First-principles data

At the r²SCAN+rVV10 level, amorphous Hf61Ta39 oxide (remark: a learned potential made the glass) shows a Cahill-Pohl minimum thermal conductivity at 300 K of 0.86 W/(m K), a glass-limit thermal conductivity from Cahill's formula for T ≫ ΘD of 0.95 W/(m K), a speed of sound (longitudinal) of 4.51 km s⁻¹ and a vT of 2.36 km s⁻¹.
According to r²SCAN+rVV10, glassy Lu₂O₃–Ta₂O₅ (50 mol% Lu₂O₃, 50 mol% Ta₂O₅) (remark: a learned potential made the glass) has a Cahill-Pohl minimum thermal conductivity at 300 K of 0.80 W/(m K), a glass-limit thermal conductivity from Cahill's formula for T ≫ ΘD of 0.86 W/(m K), a speed of sound (longitudinal) of 4.32 km s⁻¹ and a vT of 2.25 km s⁻¹.
According to r²SCAN+rVV10, glassy HfO₂–SrO (58 mol% HfO₂, 42 mol% SrO) (remark: a learned potential made the glass) has a Cahill-Pohl minimum thermal conductivity at 300 K of 0.74 W/(m K), a glass-limit thermal conductivity from Cahill's formula for T ≫ ΘD of 0.80 W/(m K), a speed of sound (longitudinal) of 4.28 km s⁻¹ and a vT of 2.22 km s⁻¹.
At the r²SCAN+rVV10 level, amorphous In74Ga26 oxide (remark: a learned potential made the glass) shows a Cahill-Pohl minimum thermal conductivity at 300 K of 0.90 W/(m K), a glass-limit thermal conductivity from Cahill's formula for T ≫ ΘD of 1.0 W/(m K), a speed of sound (longitudinal) of 4.90 km s⁻¹ and a vT of 2.53 km s⁻¹.
At the r²SCAN+rVV10 level, glassy SnO₂-In₂O₃-Ga₂O₃ (molar ratio 81.7:11.2:7.1) (remark: a learned potential made the glass) shows a Cahill-Pohl minimum thermal conductivity at 300 K of 0.97 W/(m K), a glass-limit thermal conductivity from Cahill's formula for T ≫ ΘD of 1.1 W/(m K), a speed of sound (longitudinal) of 5.23 km s⁻¹ and a vT of 2.71 km s⁻¹.
According to r²SCAN+rVV10, glassy SnO₂–MgO–SiO₂ (59 mol% SnO₂, 21 mol% MgO, 20 mol% SiO₂) (remark: a learned potential made the glass) has a Cahill-Pohl minimum thermal conductivity at 300 K of 1.0 W/(m K), a glass-limit thermal conductivity from Cahill's formula for T ≫ ΘD of 1.2 W/(m K), a speed of sound (longitudinal) of 5.47 km s⁻¹ and a vT of 2.87 km s⁻¹.
According to r²SCAN+rVV10, glassy S₇₈Ge₂₂ (remark: a learned potential made the glass; its conductivities tend to be high) has a Cahill-Pohl minimum thermal conductivity at 300 K of 0.29 W/(m K), a glass-limit thermal conductivity from Cahill's formula for T ≫ ΘD of 0.30 W/(m K), a speed of sound (longitudinal) of 2.36 km s⁻¹ and a vT of 1.29 km s⁻¹.